With r²SCAN, we obtain for monoclinic Sn₂Si₄GeC in Pm, No. 6 a cell volume (8 atoms) of 167.1 Å³ and a volume per atom of 20.89 Å³. Calculations on Ca2H3Cl in P-3m1 with r²SCAN yield a cell volume (6 atoms) of 84.11 Å³. With r2SCAN+rVV10, we obtain for monoclinic AuH₃SBr₃ in Pc, No. 7 a cell volume of 325.0 Å³ and a number of atoms in the cell of 16. With r2SCAN+rVV10, we obtain for rhombohedral CTl₄Cl₆O in R3m, No. 160 a cell volume (hexagonal axes, Z = 3) of 999.6 Å³. Calculations on hexagonal NiCrP in P6̄2m, No. 189 with PET-OMat-S (machine-learned potential) yield a cell volume (Z = 3) of 105.2 Å³. With r²SCAN, we obtain for orthorhombic V₁₂AlSn₂Sb in Pmmm, No. 47 a cell volume of 236.3 Å³ and a number of atoms in the cell of 16. With r2SCAN+rVV10, we obtain for cubic YCd₃ in Fm3̄m, No. 225 a cell volume of 356.8 Å³ and a number of formula units Z of 4. With r²SCAN, we obtain for tetragonal TiNi₆Ga in P4/mmm, No. 123 a cell volume (8 atoms) of 89.60 Å³. Calculations on tetragonal Sr₃LaO₄ in I4/mmm, No. 139 with r²SCAN yield a cell volume (Z = 2) of 273.0 Å³ and a volume per atom of 17.06 Å³. With LDA, we obtain for Al2Y in I4/mmm a cell volume (Z = 2) of 120.2 Å³ and a volume per atom of 20.03 Å³. Calculations on cubic Ir₃HgN in Pm3̄m, No. 221 with PBE yield a cell volume (Z = 1) of 71.92 Å³. Calculations on orthorhombic Y₇Mg₂Co₂ in Imm2, No. 44 with r²SCAN yield a cell volume (Z = 2) of 603.9 Å³. Calculations on hexagonal GdTmIn in P6₃/mmc, No. 194 with PBEsol yield a cell volume (6 atoms) of 164.3 Å³ and a volume per atom of 27.39 Å³. With PBEsol, we obtain for monoclinic HfSi₂O₆ in C2, No. 5 a cell volume of 279.6 Å³ and a number of formula units Z of 2. Calculations on CsAuI2Br in I4/mmm with r2SCAN+rVV10 yield a cell volume (Z = 4) of 761.2 Å³. Calculations on cubic spinel Ge₃N₄ with PET-OMAD-S (machine-learned potential) yield a cell volume (56 atoms) of 556.7 Å³.